Computed values

Calculations on ordered Ga0.5Al0.5P (space group R-3m) with r²SCAN+D4 yield a unit cell volume (hexagonal axes) of 492.9 Å³ and a number of atoms in the cell of 24.

Calculations on Li2 Mg2 Se2 Si1 Sr2 Te1 (space group P-3m1) with r²SCAN yield a unit cell volume of 256.2 Å³ and a number of formula units Z of 1.

With r²SCAN, we obtain for La2 N3 W1 (space group C2/m) a unit cell volume of 374.9 Å³ and a number of atoms in the cell of 24.

Calculations on Al1 As1 Ga1 Sb1 (space group Pmc21) with LDA yield a unit cell volume of 200.6 Å³ and a number of formula units Z of 2.

Calculations on Sc4 Se5 (space group C2/m) with r²SCAN+rVV10 yield a unit cell volume of 787.3 Å³ and a number of formula units Z of 4.

With HSE06, we obtain for Mn1 Ni2 Pt1 (space group P4/mmm) a unit cell volume of 53.33 Å³ and a number of atoms in the cell of 4.

Calculations on Al2 Bi1 In1 Sb2 (space group Imm2) with r²SCAN+rVV10 yield a unit cell volume of 381.4 Å³ and a number of formula units Z of 2.

Calculations on Lu1 Sc1 Se2 (space group R-3m) with r²SCAN yield a unit cell volume (hexagonal axes) of 255.0 Å³ and a number of atoms in the cell of 12.

With PET-OMAD-S (machine-learned potential), we obtain for Pb1 Si4 (space group Imm2) a unit cell volume (20 atoms) of 464.2 Å³ and a volume per atom of 23.21 Å³.

Calculations on Ni1 P2 U1 (space group P4/nmm) with r²SCAN (remark: doubtful) yield a unit cell volume of 129.9 Å³ and a number of atoms in the cell of 8.

Calculations on defect chalcopyrite HgGa2S4 with PBEsol yield a unit cell volume (14 atoms) of 310.7 Å³.

With r²SCAN, we obtain for P2 Te3 Y4 (space group P-43m) a unit cell volume of 334.3 Å³ and a number of atoms in the cell of 9.

With HSE06, we obtain for Rb2CuAuI2Br4 (space group Fmmm) a unit cell volume (40 atoms) of 1454 Å³.

Calculations on Al2 B6 Sc1 (space group P6/mmm) with r²SCAN yield a unit cell volume of 80.10 Å³ and a number of atoms in the cell of 9.

Calculations on Cs2 F12 Mn3 Si1 (space group R-3m) with PBE+U yield a unit cell volume (hexagonal axes) of 922.3 Å³, a number of atoms in the cell of 54 and a volume per atom of 17.08 Å³.

With r²SCAN, we obtain for C2 Li1 O6 Sm1 (space group R-3) a unit cell volume (hexagonal axes) of 327.9 Å³, a number of formula units Z of 3 and a volume per atom of 10.93 Å³.

With PET-OMat-S (machine-learned potential), we obtain for C4 Si3 Ta1 (space group P3m1) a unit cell volume of 91.49 Å³ and a number of formula units Z of 1.

With HSE06, we obtain for CoPdZn2N (space group P4/mmm) a unit cell volume of 60.69 Å³ and a number of formula units Z of 1.

With r²SCAN, we obtain for Bi4 Lu3 Ni3 (space group I-43d) a unit cell volume (Z = 4) of 876.0 Å³.

Calculations on N5 Nb3 Ta2 (space group R-3m) with LAK yield a unit cell volume (hexagonal axes) of 331.0 Å³ and a number of formula units Z of 3.

With EAM (force field), we obtain for WPt2 (space group P6/mmm) a unit cell volume of 49.74 Å³ and a number of formula units Z of 1.

Calculations on Al1 Mg1 N3 Sr2 (space group Pc) with r²SCAN yield a unit cell volume (14 atoms) of 208.2 Å³ and a volume per atom of 14.87 Å³.

With r²SCAN+rVV10, we obtain for Cl1 Nb1 O4 (space group C2) a unit cell volume of 181.4 Å³, a number of atoms in the cell of 12 and a volume per atom of 15.12 Å³.

With PET-OMat-S+D3(BJ) (machine-learned potential), we obtain for Mo1 S1 Te1 (space group R3m) a unit cell volume (hexagonal axes) of 183.1 Å³ and a number of formula units Z of 3.

With r²SCAN, we obtain for Al1 Ba7 Gd1 O24 Ti6 Zr1 (space group R3m) a unit cell volume (hexagonal axes) of 1550 Å³ and a number of atoms in the cell of 120.

With BEEF-vdW, we obtain for C2 Hf7 N2 Zr1 (space group Pmm2) a unit cell volume of 192.7 Å³, a number of formula units Z of 1 and a volume per atom of 16.06 Å³.

With PBEsol, we obtain for Ag2 Hf3 Pd1 (space group P4/mmm) a unit cell volume (Z = 1) of 111.4 Å³.

With r²SCAN, we obtain for N4 Ti1 V1 Zr2 (space group I4/mmm) (remark: not the ground state; doubtful) a unit cell volume of 175.7 Å³, a number of atoms in the cell of 16 and a volume per atom of 10.98 Å³.

With PBEsol, we obtain for Ga2 N1 P1 (space group P-4m2) a unit cell volume of 61.49 Å³, a number of atoms in the cell of 4 and a volume per atom of 15.37 Å³.

Calculations on Al1 Be8 Li1 Mg2 N8 (space group C2/m) with HSE06 yield a unit cell volume (Z = 2) of 288.8 Å³ and a volume per atom of 7.220 Å³.

Calculations on Co2 Cu3 Ir1 Mo1 W1 (space group Pm) with r²SCAN yield a unit cell volume of 101.1 Å³ and a number of formula units Z of 1.

With PBEsol, we obtain for Ca1 N1 Ni1 (space group P42/mmc) a unit cell volume of 85.92 Å³ and a number of atoms in the cell of 6.